Formula, Space group, Theory, Result
GaRuO4, P2_1/c, DFT (r2SCAN), elastic stiffness C44 151 GPa; elastic stiffness C55 110 GPa; elastic stiffness C66 160 GPa; elastic stiffness C15 50.8 GPa; elastic stiffness C25 -26.6 GPa; elastic stiffness C35 28.3 GPa
TlLuSe2, R-3m, r2SCAN+rVV10, elastic stiffness C11 87.8 GPa; elastic stiffness C12 23.5 GPa; elastic stiffness C13 31.3 GPa; elastic stiffness C33 86.2 GPa; elastic stiffness C44 31.5 GPa; elastic stiffness C14 12.6 GPa
Cu2GaSe2S, Cc, DFT (r2SCAN), elastic stiffness C11 119 GPa; elastic stiffness C12 55.3 GPa; elastic stiffness C13 51.6 GPa; elastic stiffness C22 122 GPa; elastic stiffness C23 49.7 GPa; elastic stiffness C33 127 GPa
Ca3Ni6PtB2, R-3m, DFT (r2SCAN), elastic stiffness C11 208 GPa; elastic stiffness C12 76.9 GPa; elastic stiffness C13 75.4 GPa; elastic stiffness C33 241 GPa; elastic stiffness C44 53.2 GPa; elastic stiffness C14 8.6 GPa
Ca2Ag6Ga, R-3m, DFT (r2SCAN), elastic stiffness C11 97.9 GPa; elastic stiffness C12 52.2 GPa; elastic stiffness C13 56.9 GPa; elastic stiffness C33 103 GPa; elastic stiffness C44 20.5 GPa; elastic stiffness C14 5.7 GPa
TiPt2, Immm, DFT (r2SCAN), elastic stiffness C44 123 GPa; elastic stiffness C55 63.2 GPa; elastic stiffness C66 128 GPa
Ba2Mn2As2O, C2/m, DFT (r2SCAN), elastic stiffness C44 30.8 GPa; elastic stiffness C55 36.2 GPa; elastic stiffness C66 34.2 GPa; elastic stiffness C15 -1.7 GPa; elastic stiffness C25 11.9 GPa; elastic stiffness C35 -2.0 GPa
La3PdAg3, Imm2, DFT (r2SCAN), elastic stiffness C44 6.7 GPa; elastic stiffness C55 5.9 GPa; elastic stiffness C66 23.2 GPa
Sr3B6O11F2, P2_1, DFT (r2SCAN), elastic stiffness C11 173 GPa; elastic stiffness C12 43.7 GPa; elastic stiffness C13 82.2 GPa; elastic stiffness C22 218 GPa; elastic stiffness C23 67.4 GPa; elastic stiffness C33 97.1 GPa
In2AsP, P-4m2, r2SCAN+rVV10, elastic stiffness C11 114 GPa; elastic stiffness C12 29.9 GPa; elastic stiffness C13 51.9 GPa; elastic stiffness C33 91.8 GPa; elastic stiffness C44 41.6 GPa; elastic stiffness C66 20.1 GPa
K3VO(CO3)(O2)2, Cm, DFT (r2SCAN), elastic stiffness C44 19.1 GPa; elastic stiffness C55 18.7 GPa; elastic stiffness C66 8.6 GPa; elastic stiffness C15 3.6 GPa; elastic stiffness C25 0.8 GPa; elastic stiffness C35 0.7 GPa
KCo5S8, C2/m, DFT (r2SCAN), elastic stiffness C11 150 GPa; elastic stiffness C12 51.5 GPa; elastic stiffness C13 45.9 GPa; elastic stiffness C22 206 GPa; elastic stiffness C23 56.9 GPa; elastic stiffness C33 132 GPa
Ti5Ni4P4, I4/m, DFT (r2SCAN), elastic stiffness C11 335 GPa; elastic stiffness C12 109 GPa; elastic stiffness C13 140 GPa; elastic stiffness C33 312 GPa; elastic stiffness C44 126 GPa; elastic stiffness C66 110 GPa
KVO2(SO4), P212121, DFT (r2SCAN), elastic stiffness C11 54.2 GPa; elastic stiffness C12 12.9 GPa; elastic stiffness C13 27.7 GPa; elastic stiffness C22 36.0 GPa; elastic stiffness C23 25.6 GPa; elastic stiffness C33 57.9 GPa
CaMgPt2Al2, P-3m1, DFT (r2SCAN), elastic stiffness C11 185 GPa; elastic stiffness C12 77.3 GPa; elastic stiffness C13 52.3 GPa; elastic stiffness C33 73.9 GPa; elastic stiffness C44 31.7 GPa; elastic stiffness C14 2.9 GPa
MgIr4Sn6, I-42m, DFT (r2SCAN), elastic stiffness C11 230 GPa; elastic stiffness C12 79.6 GPa; elastic stiffness C13 85.2 GPa; elastic stiffness C33 245 GPa; elastic stiffness C44 67.3 GPa; elastic stiffness C66 40.1 GPa